Computed values

[r2SCAN+SOC] AuInO₂ in #166, hole carriers (remark: The undoped crystal's own electrons and holes change the coefficient by 10 μV/K or more up to 10¹⁸ per cm³ at 300 K, up to 10²⁰ at 600 K and up to 10²⁰ at 900 K, and the second set's often at heavier doping and lower temperature too. Those values hang on the gap, and on giving electrons and holes the same relaxation time. r2SCAN usually makes a gap too narrow. HSE06 gives these bands a gap of 0.95 eV): highest power factor over relaxation time (300 K) = 44 ×10¹⁰ W/(m K² s), highest power factor over relaxation time (600 K) = 98 ×10¹⁰ W/(m K² s), highest power factor over relaxation time (900 K) = 120 ×10¹⁰ W/(m K² s)
[r2SCAN+SOC] BiInSe₃ in #36, electrons in the conduction band (remark: The undoped crystal's own electrons and holes change the coefficient by 10 μV/K or more up to 10¹⁸ per cm³ at 900 K, and the second set's often at heavier doping and lower temperature too. Those values hang on the gap, and on giving electrons and holes the same relaxation time. r2SCAN usually makes a gap too narrow. HSE06 gives these bands a gap of 1.15 eV): highest power factor over relaxation time (300 K) = 6.2 ×10¹⁰ W/(m K² s), highest power factor over relaxation time (600 K) = 21 ×10¹⁰ W/(m K² s), highest power factor over relaxation time (900 K) = 39 ×10¹⁰ W/(m K² s)
[HSE06+SOC] Ga₂SiTe in #122, hole carriers: highest power factor over relaxation time (with a coefficient of at least 100 microvolt per K, 300 K) = 5.7 ×10¹⁰ W/(m K² s), highest power factor over relaxation time (with a coefficient of at least 100 microvolt per K, 600 K) = 22 ×10¹⁰ W/(m K² s), highest power factor over relaxation time (with a coefficient of at least 100 microvolt per K, 900 K) = 51 ×10¹⁰ W/(m K² s)
[HSE06] SmH3 in P-3c1, holes: highest power factor over relaxation time (300 K) = 2.4 ×10¹⁰ W/(m K² s), highest power factor over relaxation time (600 K) = 6.8 ×10¹⁰ W/(m K² s), highest power factor over relaxation time (900 K) = 12 ×10¹⁰ W/(m K² s)
[r2SCAN+SOC] BaNb2O6 in Pbam, holes: highest power factor over relaxation time (300 K) = 15 ×10¹⁰ W/(m K² s), highest power factor over relaxation time (600 K) = 31 ×10¹⁰ W/(m K² s), highest power factor over relaxation time (900 K) = 43 ×10¹⁰ W/(m K² s)
[HSE06+SOC] ordered ZnSnAs₁.₅P₀.₅ in #5, hole carriers: highest power factor over relaxation time (300 K) = 8.2 ×10¹⁰ W/(m K² s), highest power factor over relaxation time (600 K) = 30 ×10¹⁰ W/(m K² s), highest power factor over relaxation time (900 K) = 59 ×10¹⁰ W/(m K² s)
[r2SCAN+SOC] calcite-type AlBO₃ in #167, hole carriers: highest power factor over relaxation time (300 K) = 16 ×10¹⁰ W/(m K² s), highest power factor over relaxation time (600 K) = 45 ×10¹⁰ W/(m K² s), highest power factor over relaxation time (900 K) = 64 ×10¹⁰ W/(m K² s)
[r2SCAN+SOC] Sr₇H₁₂Cl₂ in #174, hole carriers: highest power factor over relaxation time (300 K) = 12 ×10¹⁰ W/(m K² s), highest power factor over relaxation time (600 K) = 21 ×10¹⁰ W/(m K² s), highest power factor over relaxation time (900 K) = 27 ×10¹⁰ W/(m K² s)
[HSE06+SOC] AuAsO₄ in #15, hole carriers: highest power factor over relaxation time (300 K) = 15 ×10¹⁰ W/(m K² s), highest power factor over relaxation time (600 K) = 20 ×10¹⁰ W/(m K² s), highest power factor over relaxation time (900 K) = 20 ×10¹⁰ W/(m K² s)
[r2SCAN+SOC] CuAu-I ordered In₀.₅Ga₀.₅As in #115, hole carriers (remark: The undoped crystal's own electrons and holes change the coefficient by 10 μV/K or more up to 10¹⁸ per cm³ at 600 K and up to 10¹⁹ at 900 K, and the second set's often at heavier doping and lower temperature too. Those values, of which some even have their sign reversed, hang on the gap, and on giving electrons and holes the same relaxation time. r2SCAN usually makes a gap too narrow. HSE06 gives these bands a gap of 0.59 eV): highest power factor over relaxation time (300 K) = 7.3 ×10¹⁰ W/(m K² s), highest power factor over relaxation time (600 K) = 27 ×10¹⁰ W/(m K² s), highest power factor over relaxation time (900 K) = 54 ×10¹⁰ W/(m K² s)
[r2SCAN+SOC] BaGe₂P₂ in #105, electrons in the conduction band (remark: The undoped crystal's own electrons and holes change the coefficient by 10 μV/K or more up to 10¹⁸ per cm³ at 900 K, and the second set's often at heavier doping and lower temperature too. Those values hang on the gap, and on giving electrons and holes the same relaxation time. r2SCAN usually makes a gap too narrow. HSE06 gives these bands a gap of 1.25 eV): highest power factor over relaxation time (300 K) = 13 ×10¹⁰ W/(m K² s), highest power factor over relaxation time (600 K) = 30 ×10¹⁰ W/(m K² s), highest power factor over relaxation time (900 K) = 42 ×10¹⁰ W/(m K² s)
[r2SCAN+SOC] Ba₂Ca₂Sb₂O in #139, hole carriers (remark: The undoped crystal's own electrons and holes change the coefficient by 10 μV/K or more up to 10¹⁸ per cm³ at 600 K and up to 10¹⁹ at 900 K, and the second set's often at heavier doping and lower temperature too. Those values hang on the gap, and on giving electrons and holes the same relaxation time. r2SCAN usually makes a gap too narrow. HSE06 gives these bands a gap of 0.72 eV): highest power factor over relaxation time (300 K) = 3.8 ×10¹⁰ W/(m K² s), highest power factor over relaxation time (600 K) = 8.9 ×10¹⁰ W/(m K² s), highest power factor over relaxation time (900 K) = 14 ×10¹⁰ W/(m K² s)
[r2SCAN+SOC] SrNb₂O₆ in #12, hole carriers: highest power factor over relaxation time (300 K) = 23 ×10¹⁰ W/(m K² s), highest power factor over relaxation time (600 K) = 34 ×10¹⁰ W/(m K² s), highest power factor over relaxation time (900 K) = 37 ×10¹⁰ W/(m K² s)
[HSE06+SOC] double perovskite Ba₂YSbO₆, hole carriers: highest power factor over relaxation time (300 K) = 34 ×10¹⁰ W/(m K² s), highest power factor over relaxation time (600 K) = 60 ×10¹⁰ W/(m K² s), highest power factor over relaxation time (900 K) = 70 ×10¹⁰ W/(m K² s)
[r2SCAN+SOC] CdCN3H6Br3 in C2/c, holes: highest power factor over relaxation time (300 K) = 17 ×10¹⁰ W/(m K² s), highest power factor over relaxation time (600 K) = 15 ×10¹⁰ W/(m K² s)
[HSE06+SOC] maricite-type AgMgVO₄, hole carriers: highest power factor over relaxation time (300 K) = 24 ×10¹⁰ W/(m K² s), highest power factor over relaxation time (600 K) = 36 ×10¹⁰ W/(m K² s), highest power factor over relaxation time (900 K) = 41 ×10¹⁰ W/(m K² s)
[HSE06+SOC] monoclinic CoSb₂, hole carriers: highest power factor over relaxation time (300 K) = 4.4 ×10¹⁰ W/(m K² s), highest power factor over relaxation time (600 K) = 16 ×10¹⁰ W/(m K² s), highest power factor over relaxation time (900 K) = 29 ×10¹⁰ W/(m K² s)
[r2SCAN+SOC] Ge2As2Se5 in P-3m1, holes (remark: The undoped crystal's own electrons and holes change the coefficient by 10 μV/K or more up to 10¹⁹ per cm³ at 600 K and up to 10¹⁹ at 900 K, and the second set's often at heavier doping and lower temperature too. Those values hang on the gap, and on giving electrons and holes the same relaxation time. r2SCAN usually makes a gap too narrow. HSE06 gives these bands a gap of 0.70 eV): highest power factor over relaxation time (300 K) = 28 ×10¹⁰ W/(m K² s), highest power factor over relaxation time (600 K) = 65 ×10¹⁰ W/(m K² s), highest power factor over relaxation time (900 K) = 86 ×10¹⁰ W/(m K² s)
[r2SCAN+SOC] RbSn₂Br₅ in #140, electrons in the conduction band: highest power factor over relaxation time (with a coefficient of at least 100 microvolt per K, 600 K) = 14 ×10¹⁰ W/(m K² s), highest power factor over relaxation time (with a coefficient of at least 100 microvolt per K, 900 K) = 28 ×10¹⁰ W/(m K² s)
[r2SCAN+SOC] WMoSeS3 in P3m1, electrons (remark: The undoped crystal's own electrons and holes change the coefficient by 10 μV/K or more up to 10¹⁸ per cm³ at 900 K, and the second set's often at heavier doping and lower temperature too. Those values hang on the gap, and on giving electrons and holes the same relaxation time. r2SCAN usually makes a gap too narrow. HSE06 gives these bands a gap of 1.08 eV): highest power factor over relaxation time (300 K) = 9.5 ×10¹⁰ W/(m K² s), highest power factor over relaxation time (600 K) = 24 ×10¹⁰ W/(m K² s), highest power factor over relaxation time (900 K) = 36 ×10¹⁰ W/(m K² s)
[HSE06+SOC] AlNbO4 in C2/m, electrons: highest power factor over relaxation time (300 K) = 8.0 ×10¹⁰ W/(m K² s), highest power factor over relaxation time (600 K) = 18 ×10¹⁰ W/(m K² s), highest power factor over relaxation time (900 K) = 25 ×10¹⁰ W/(m K² s)
[HSE06+SOC] Na₆WP₄ in #186, electrons in the conduction band: highest power factor over relaxation time (300 K) = 10 ×10¹⁰ W/(m K² s), highest power factor over relaxation time (600 K) = 18 ×10¹⁰ W/(m K² s), highest power factor over relaxation time (900 K) = 21 ×10¹⁰ W/(m K² s)
[r2SCAN+SOC] ZnBe₃Se₄ in #215, electrons in the conduction band: highest power factor over relaxation time (300 K) = 9.7 ×10¹⁰ W/(m K² s), highest power factor over relaxation time (600 K) = 26 ×10¹⁰ W/(m K² s), highest power factor over relaxation time (900 K) = 48 ×10¹⁰ W/(m K² s)
[HSE06+SOC] Sr4Ti3O10 in I4/mmm, holes: highest power factor over relaxation time (300 K) = 19 ×10¹⁰ W/(m K² s), highest power factor over relaxation time (600 K) = 35 ×10¹⁰ W/(m K² s), highest power factor over relaxation time (900 K) = 47 ×10¹⁰ W/(m K² s)
[r2SCAN+SOC] cubic double perovskite Sr₂ZnWO₆, electrons in the conduction band: highest power factor over relaxation time (300 K) = 27 ×10¹⁰ W/(m K² s), highest power factor over relaxation time (600 K) = 41 ×10¹⁰ W/(m K² s), highest power factor over relaxation time (900 K) = 41 ×10¹⁰ W/(m K² s)
[r2SCAN+SOC] ordered Mg₀.₅Cd₀.₅S in #115, hole carriers: highest power factor over relaxation time (300 K) = 18 ×10¹⁰ W/(m K² s), highest power factor over relaxation time (600 K) = 54 ×10¹⁰ W/(m K² s), highest power factor over relaxation time (900 K) = 84 ×10¹⁰ W/(m K² s)
[HSE06+SOC] monazite-type CaSO₄, electrons in the conduction band: highest power factor over relaxation time (with a coefficient of at least 100 microvolt per K, 300 K) = 2.9 ×10¹⁰ W/(m K² s), highest power factor over relaxation time (with a coefficient of at least 100 microvolt per K, 600 K) = 9.8 ×10¹⁰ W/(m K² s)
[HSE06+SOC] olivine NaYGeO₄, hole carriers: highest power factor over relaxation time (300 K) = 11 ×10¹⁰ W/(m K² s), highest power factor over relaxation time (600 K) = 19 ×10¹⁰ W/(m K² s), highest power factor over relaxation time (900 K) = 21 ×10¹⁰ W/(m K² s)
[HSE06+SOC] BaMgSiS4 in P21/m, holes: highest power factor over relaxation time (300 K) = 13 ×10¹⁰ W/(m K² s), highest power factor over relaxation time (600 K) = 23 ×10¹⁰ W/(m K² s), highest power factor over relaxation time (900 K) = 29 ×10¹⁰ W/(m K² s)
[HSE06+SOC] HgZnTe2 in Cm, electrons: highest power factor over relaxation time (300 K) = 0.96 ×10¹⁰ W/(m K² s), highest power factor over relaxation time (600 K) = 2.6 ×10¹⁰ W/(m K² s), highest power factor over relaxation time (900 K) = 5.0 ×10¹⁰ W/(m K² s)
[HSE06+SOC] CuAlGeS₄ in #82, electrons in the conduction band: highest power factor over relaxation time (300 K) = 8.0 ×10¹⁰ W/(m K² s), highest power factor over relaxation time (600 K) = 24 ×10¹⁰ W/(m K² s), highest power factor over relaxation time (900 K) = 37 ×10¹⁰ W/(m K² s)
[HSE06+SOC] L12 YAl₃, electrons in the conduction band: highest power factor over relaxation time (900 K) = 0.013 ×10¹⁰ W/(m K² s)